{"compound": "In2Se3", "space_group": "Cm, No. 8", "method": "r2SCAN+rVV10", "exfoliation energy [meV/Å²]": 24.5, "exfoliation energy excluding the vdW contribution [meV/Å²]": 9.6}
{"compound": "Ti5TaNb6", "space_group": "Cmmm", "method": "r²SCAN", "magnitude of the Ti spin magnetic moment with spin-orbit coupling [μB]": 0.89, "magnitude of the Ta spin magnetic moment with spin-orbit coupling [μB]": 0.23}
{"compound": "V6SiSb(211) surface", "space_group": "Pm-3, No. 200", "method": "r²SCAN", "WF [eV]": 4.00}
{"compound": "Rb6BaSnNb6O21", "space_group": "R3", "method": "r²SCAN", "V/N [Å³ per atom]": 13.6}
{"compound": "ZnBiAgF6", "space_group": "P-31c, No. 163", "method": "r²SCAN", "V_zz at the Ag nucleus [×10²¹ V/m²]": 3.23, "EFG asymmetry parameter η at the Ag site": 0.00, "V_zz at the Bi nucleus [×10²¹ V/m²]": 18.8, "EFG asymmetry parameter η at the Bi site": 0.00, "absolute value of the nuclear quadrupole coupling constant of bismuth [MHz]": 192, "highest Bi NQR frequency [MHz]": 32.0}
{"compound": "beta-Ga2O3", "space_group": "C2/m", "system": "interstitial Ag", "method": "r2SCAN with HSE06 band edges", "(3+/2+) level relative to the valence band maximum [eV]": 0.49, "(3+/2+) level's depth below the conduction band minimum [eV]": 3.69, "(2+/+) level relative to the valence band maximum [eV]": 1.16, "(2+/+) level's depth below the conduction band minimum [eV]": 3.02, "(+/0) level's depth below the conduction band minimum [eV]": 0.03}
{"compound": "Ga2In2N3Sb", "space_group": "Pm, No. 6", "method": "PET-OMat-S (machine-learned potential)", "formation energy [eV/atom]": 0.03}
{"compound": "CrPrB4", "space_group": "Pbam, No. 55", "method": "r²SCAN", "G-modulus [GPa]": 181, "Young's modulus (Y) [GPa]": 410, "Poisson's ratio (μ)": 0.14, "volumetric mass density [g cm⁻³]": 6.09, "inverse volume compressibility [GPa]": 187, "A_U": 0.11}
{"compound": "BiScO3", "space_group": "R3m", "method": "r²SCAN", "remark": "signs depend on the cell's orientation", "r33 (electronic contribution) [pm/V]": 1.25, "r51 (electronic contribution) [pm/V]": 1.10, "r13 (electronic contribution) [pm/V]": 1.03, "r22 (electronic contribution) [pm/V]": -0.08}
{"compound": "SnTiO4", "space_group": "Pmc21, No. 26", "method": "r²SCAN", "calculated minimum direct band gap [eV]": 3.00}
{"compound": "LaNbO6Te", "space_group": "P-1, No. 2", "system": "electrons", "method": "HSE06 with spin–orbit coupling", "remark": "The electrons are so heavy that they may hop rather than move in bands, which the calculation assumes", "S at carrier concentration 1e+18 cm⁻³ and T = 300 K [μV K⁻¹]": -707, "S at carrier concentration 1e+19 cm⁻³ and T = 300 K [μV K⁻¹]": -508, "S at carrier concentration 1e+20 cm⁻³ and T = 300 K [μV K⁻¹]": -309, "S at carrier concentration 1e+21 cm⁻³ and T = 300 K [μV K⁻¹]": -108}
{"compound": "perovskite ScTbO3", "method": "r²SCAN", "heat capacity per unit mass at constant volume and 298 K [J/g·K]": 0.391}
{"compound": "Ba3Au3Zn8", "space_group": "C2/m", "method": "r²SCAN", "shortest Au–Zn bond length [Å]": 2.58, "Zn–Zn nearest-neighbor distance [Å]": 2.62, "shortest Ba–Zn bond length [Å]": 3.21}
{"compound": "Cu2Ca4BaN4", "space_group": "P4/ncc, No. 130", "method": "r²SCAN", "E above hull [meV per atom]": 0.0, "cohesive energy of the solid [eV/atom]": 4.16, "volumetric mass density [g cm⁻³]": 3.80}
{"compound": "Pt2VTi", "space_group": "P4/mmm, No. 123", "method": "r²SCAN", "magnitude of the V spin magnetic moment with spin-orbit coupling [μB]": 1.80}
{"compound": "OsRb2O3", "space_group": "P63/m, No. 176", "method": "r2SCAN+rVV10 shifted to the HSE06 gap", "long-wavelength refractive index": 1.74, "high-frequency dielectric constant": 3.04, "index of refraction at 589 nm": 1.78, "Δn (long-wavelength limit)": 0.089, "Δn(589 nm)": 0.090, "ν_d": 26}
{"compound": "CdH2F4", "space_group": "Fddd, No. 70", "method": "vdW-DF2", "V/N [Å³ per atom]": 11.2}
{"compound": "PdBe5", "space_group": "F-43m", "method": "r²SCAN", "electron count per formula unit in the interstitial region": 3.94}
{"compound": "PtNi2Mn", "space_group": "P4/mmm, No. 123", "method": "r²SCAN", "magnetisation μ_0M [T]": 1.26, "electron spin polarisation at ε_F [%]": -16}
{"compound": "Sn2Pb3SSe4", "space_group": "I4/mmm, No. 139", "method": "MACE-MPA-0 (machine-learned potential)", "min. optical phonon freq. at Γ (imag. as negative) [1/cm]": -42.98}
{"compound": "MoCs2OCl5", "space_group": "Cmcm, No. 63", "method": "r2SCAN+U+rVV10", "maximum local magnetic moment [μB]": 0.42, "magnetisation μ_0M [T]": 0.00, "energy by which FM order is favored over the best competing order [meV per magnetic atom]": -1}
{"compound": "AuCu3F8", "space_group": "P-1, No. 2", "method": "r²SCAN", "hole effective mass m_h* at 3° to the [10−1] axis [m₀]": 8.3, "m_h* (3° from b) [m₀]": 10}
{"compound": "MnCoRhZn", "space_group": "F-43m", "method": "r2SCAN with spin–orbit coupling", "m_orb(Co) for M ∥ [1 −1 1] [μB]": 0.048, "m_orb(Co) for M ∥ [110] [μB]": 0.051, "m_orb(Rh) for M ∥ [110] [μB]": 0.004}
{"compound": "Ca2Mg2GeSi", "space_group": "P4mm", "system": "holes", "method": "HSE06 with spin–orbit coupling", "S at carrier concentration 1e+18 cm⁻³ and T = 300 K [μV K⁻¹]": 537, "S at carrier concentration 1e+19 cm⁻³ and T = 300 K [μV K⁻¹]": 343, "S at carrier concentration 1e+20 cm⁻³ and T = 300 K [μV K⁻¹]": 173, "S at carrier concentration 1e+21 cm⁻³ and T = 300 K [μV K⁻¹]": 34}